{"formula": "monoclinic CaV3O8", "sg": "C2/m, monoclinic", "case": "(101) face", "xc": "r2SCAN", "surface energy per unit area [J/m²]": 0.48}
{"formula": "Sr3(BO3)As", "sg": "P63/mmc", "case": "(10-13) surface, ending in half a plane of As over SrO3", "xc": "r2SCAN", "surface energy per unit area [J/m²]": 1.03}
{"formula": "monoclinic Sb3TeS6", "sg": "P21/m, monoclinic", "case": "(010) face", "xc": "r2SCAN+rVV10", "remark": "perhaps lowered by a distortion", "surface energy per unit area [J/m²]": 0.25}
{"formula": "cubic NaPd2", "sg": "Fd-3m, cubic", "case": "(111) face", "xc": "r2SCAN", "surface energy per unit area [J/m²]": 1.05}